| Formula | Space group | Case | Method | Remark | Result |
|---|---|---|---|---|---|
| InN (0001)A [P6_3mc]/CaZn2As2 (0001) [P-3m1] interface | - | - | r2SCAN+rVV10 with HSE06 band edges | - | valence-band offset (InN minus CaZn2As2) -1.10 eV; conduction-band offset (InN minus CaZn2As2) -1.63 eV |
| tetragonal Ca2NiPd4Ge3 | P-4m2 | - | r2SCAN | - | formation energy per atom -0.6 eV atom⁻¹ |
| tetragonal MgHfPt2Sb2 | I-42d | free holes | r2SCAN + spin-orbit coupling | The undoped crystal's own electrons and holes change the coefficient by 10 μV/K or more up to 10¹⁹ per cm³ at 300 K, up to 10¹⁹ at 600 K and up to 10²⁰ at 900 K, and the second set's often at heavier doping and lower temperature too. Those values hang on the gap, and on giving electrons and holes the same relaxation time. HSE06 gives these bands a gap of 0.07 eV | thermopower at 900 K for a doping level of 1e+18 cm⁻³ 35 μV K⁻¹; thermopower at 900 K for a doping level of 1e+19 cm⁻³ 81 μV K⁻¹; thermopower at 900 K for a doping level of 1e+20 cm⁻³ 181 μV K⁻¹; thermopower at 900 K for a doping level of 1e+21 cm⁻³ 86 μV K⁻¹ |
| cubic CrPSe | P2_13 | - | r2SCAN | - | ⟨μ_spin(Cr)⟩ including induced moments 3 μB |